Calculated properties

Task: estimate the DFT-r2SCAN result for Li2La2PdPt3O8 (Pmm2).
Answer: V/N 12 Å³ per atom

Q: What does r2SCANh+SOC give for barium calcium beryllium antimonide (BaCaBeSb2) (Cmc2_1) (pressure: 1.5 GPa)?
A: The V/N is 29 Å³ per atom.